- RbLi6IrO6 (space group R-3m): r²SCAN Ir-projected spin moment magnitude from a calculation with spin-orbit coupling 0.78 μ_B, O-projected spin moment magnitude from a calculation with spin-orbit coupling 0.08 μ_B
- TaScO$_{4}$ (space group #30): r²SCAN highest infrared-active longitudinal optical mode frequency 812 cm-1
- CdMg$_{3}$Se$_{4}$ (space group #215): r2SCAN+rVV10 formation energy relative to the convex hull 19 meV per atom, cohesive energy (E$_{coh}$) 3.47 eV atom⁻¹, density ρ 3.91 g/cc
- Gd2W3O12 (space group C2/c), at 600 K: r²SCAN κ$_{lat}$ (a axis) 1.3 W/m-K, κ$_{L}$ along b 1.3 W/m-K, κ$_{L}$,c 1.2 W/m-K
- cubic hafnium oxide (110)/zinc-blende aluminum antimonide (110) stack: r2SCAN+rVV10 interfacial work of separation 1.32 J m⁻², shortest interfacial contact distance 1.76 Å, interface dipole potential -2.56 eV
- Y$_{4}$Ge$_{2}$Br$_{3}$Cl (space group #8): rVV10 bulk modulus B 30 GPa
- Im-3m K(110) on R-3m PtTe(0001): r2SCAN+rVV10 interfacial work of separation 0.973 J m⁻², shortest interfacial contact distance 3.29 Å, contact potential difference Φ(K) − Φ(PtTe) -2.35 eV
- BaCa3Zn2 (space group P4mm): PBEsol+U+SOC electronic DOS in a window of about ±0.2 eV centered on the Fermi energy 0.847 states/eV per atom
- Cu$_{6}$PdRh (space group #123): r²SCAN volume 12 Å3/atom
- NiPdScMg (space group #216): r²SCAN (remark: without LO-TO splitting) ω$_{max}$(Γ) 288 cm-1
- InB$_{3}$P$_{2}$Sb$_{2}$ (space group #5): r²SCAN lowest q = 0 optical phonon frequency ν$_{opt}$ (minus sign if imaginary) 98.81 cm-1
- WAl5 (space group R-3c): r²SCAN reflectivity (450 nm) 53 %, reflectivity (550 nm) 52 %, reflectivity (633 nm) 57 %, reflectivity (650 nm) 57 %
- tetragonal tantalum dioxide (100)/tetragonal niobium arsenide (001) stack: r2SCAN+rVV10 shortest interfacial contact distance 2.09 Å
- In$_{6}$ZnAu$_{10}$ (space group #12): r²SCAN indium 5p occupation number per atom 2.2, In 5p-band center vs. E$_{F}$ (occupied states) -3.88 eV
- Mo$_{2}$TiTaSi$_{4}$ (space group #6): PBEsol electronic DOS in a window of about ±0.2 eV centered on the Fermi energy 0.505 states/eV per atom, G$_{Hill}$ 109.4 GPa, isotropic Young's modulus in the Voigt–Reuss–Hill (VRH) scheme 278.4 GPa, isotropic Poisson ratio (VRH) 0.272, longitudinal sound speed in the polycrystalline material 6.731 km s⁻¹, transverse acoustic velocity v$_{T}$ in polycrystalline form 3.764 km s⁻¹
- ekanite (ThCa$_{2}$Si$_{8}$O$_{20}$): r²SCAN powder d$_{eff}$ 0.00 pm/V, maximum SHG coefficient d for parallel pump and harmonic polarizations 0.00 pm/V